rev-vdW-DF2 predicts that CoSbO3 (space group No. 99) (+1.6% biaxial strain in the (001) plane, other dimensions held) has a maximum site-projected spin moment of 2.570 Bohr magnetons, a strain energy per atom of 4.536 meV/atom and a mean in-plane stress (negative in compression) of 3.817 GPa.
hybrid DFT (HSE06) predicts that BiVS2Se2 (space group No. 156) has a maximum site-projected spin moment of 1.266 Bohr magnetons.